Calculated properties

[r²SCAN] Y2MgZn (P4/mmm, no. 123): Curie temp. = 16 K, TMF = 20 K, paramagnetic Curie–Weiss temperature = 20 K, spin-wave bandwidth = 138 meV
[r²SCAN] Ni2CoSe4 (Cm, no. 8): Curie temp. = 162 K, TMF = 235 K
[r2SCAN+U] CrTiWO6 (P42nm, no. 102): Curie temp. = 87 K, TMF = 149 K, paramagnetic Curie–Weiss temperature = 92 K, spin-wave bandwidth = 113 meV, magnon stiffness = 54 meV Å², exchange stiffness parameter = 0.91 pJ/m
[r²SCAN] Cs2RbCdF6 (Fm-3m, no. 225): Curie temp. = 78 K, TMF = 402 K, paramagnetic Curie–Weiss temperature = 384 K, spin-wave bandwidth = 2070 meV
[r²SCAN] RbOsNbO6 (Cm, no. 8): Curie temp. = 118 K, TMF = 539 K, paramagnetic Curie–Weiss temperature = -488 K, spin-wave bandwidth = 206 meV
[r2SCAN+U] NiMnTeO6 (P42nm, no. 102): Curie temp. = 108 K, TMF = 153 K, paramagnetic Curie–Weiss temperature = 150 K, spin-wave bandwidth = 63 meV, magnon stiffness = 72 meV Å², exchange stiffness parameter = 1.5 pJ/m
[r²SCAN] Sc3FeZn2 (P4/mmm): Curie temp. = 657 K, TMF = 1200 K, paramagnetic Curie–Weiss temperature = 1200 K
[r2SCAN+U] Mn3OF5 (P-1): Curie temp. = 93 K, TMF = 277 K, paramagnetic Curie–Weiss temperature = 113 K, spin-wave bandwidth = 61 meV, magnon stiffness = 86 meV Å², exchange stiffness parameter = 1.2 pJ/m
[r²SCAN] Ti5CuSn3 (P63/mcm, no. 193): Curie temp. = 93 K, TMF = 196 K, paramagnetic Curie–Weiss temperature = 196 K, spin-wave bandwidth = 201 meV
[r2SCAN+U] ZnMn2GeO6 (R3, no. 146): Curie temp. = 88 K, TMF = 144 K, paramagnetic Curie–Weiss temperature = 127 K, spin-wave bandwidth = 40 meV, magnon stiffness = 32 meV Å², exchange stiffness parameter = 1.0 pJ/m
[r2SCAN+U] ZnIn2VO6 (P1, no. 1): Curie temp. = 9.7 K, TMF = 13 K, paramagnetic Curie–Weiss temperature = 13 K, spin-wave bandwidth = 10 meV, magnon stiffness = 29 meV Å², exchange stiffness parameter = 0.10 pJ/m
[r2SCAN+rVV10] Cs2BeCrSe4 (Fddd, no. 70): Curie temp. = 5.0 K, TMF = 6.6 K, paramagnetic Curie–Weiss temperature = 6.6 K, spin-wave bandwidth = 3.2 meV, magnon stiffness = 15 meV Å², exchange stiffness parameter = 0.05 pJ/m
[r²SCAN] Rb2CaZn3F12 (R-3m, no. 166): Curie temp. = 170 K, TMF = 352 K, paramagnetic Curie–Weiss temperature = 228 K, spin-wave bandwidth = 1910 meV
[r²SCAN] Tl2NiI6 (C2/m, no. 12): Curie temp. = 77 K, TMF = 96 K, paramagnetic Curie–Weiss temperature = 96 K, spin-wave bandwidth = 196 meV
[r2SCAN+U] MgNi2O4 (Cm, no. 8): Curie temp. = 63 K, TMF = 100 K, paramagnetic Curie–Weiss temperature = -49 K, spin-wave bandwidth = 70 meV
[r²SCAN] paramontroseite VO2 (Pnma): Curie temp. = 618 K, TMF = 910 K, paramagnetic Curie–Weiss temperature = 910 K, spin-wave bandwidth = 695 meV; vs observed: VO2 (P42/mnm): Curie-Weiss temperature -629 K (fit above the metal-insulator transition)
[r2SCAN+U] Ta3W(PO4)6 (R3, no. 146): Curie temp. = 0.42 K, TMF = 0.56 K, paramagnetic Curie–Weiss temperature = 0.56 K, spin-wave bandwidth = 0.14 meV
[r²SCAN] Ba2InZrO6 (Fm-3m): Curie temp. = 147 K, TMF = 181 K, paramagnetic Curie–Weiss temperature = 181 K, spin-wave bandwidth = 740 meV
[r²SCAN] NiIrO4 (I41md, no. 109): Curie temp. = 170 K, TMF = 278 K, paramagnetic Curie–Weiss temperature = 278 K, spin-wave bandwidth = 297 meV
[r2SCAN+U] Li4Mn3V(PO4)4 (Pm): Curie temp. = 28 K, TMF = 47 K, paramagnetic Curie–Weiss temperature = -47 K, spin-wave bandwidth = 8.1 meV, magnon stiffness = 87 meV Å², exchange stiffness parameter = 0.23 pJ/m
[r2SCAN+U] CdV2O(PO4)2 (Pnma, no. 62): Curie temp. = 30 K, TMF = 130 K, paramagnetic Curie–Weiss temperature = 128 K, spin-wave bandwidth = 53 meV, magnon stiffness = 15 meV Å², exchange stiffness parameter = 0.14 pJ/m
[r²SCAN] La5Si3 (P63/mcm, no. 193): Curie temp. = 155 K, TMF = 272 K, paramagnetic Curie–Weiss temperature = 256 K, spin-wave bandwidth = 688 meV
[r2SCAN+U] La3FeO6 (Cmc21, no. 36): Curie temp. = 9.7 K, TMF = 15 K, paramagnetic Curie–Weiss temperature = 15 K, spin-wave bandwidth = 2.8 meV, magnon stiffness = 6.3 meV Å², exchange stiffness parameter = 0.08 pJ/m
[r²SCAN] RbTcH2Cl8 (P-1, no. 2): Curie temp. = 105 K, TMF = 199 K, paramagnetic Curie–Weiss temperature = 199 K, spin-wave bandwidth = 98 meV
[r²SCAN] Ag4HfF10 (I4/m, no. 87): Curie temp. = 59 K, TMF = 189 K, paramagnetic Curie–Weiss temperature = 189 K, spin-wave bandwidth = 351 meV
[r2SCAN+U] Ga2CrVO6 (R3): Curie temp. = 51 K, TMF = 80 K, paramagnetic Curie–Weiss temperature = 71 K, spin-wave bandwidth = 37 meV, magnon stiffness = 27 meV Å², exchange stiffness parameter = 0.55 pJ/m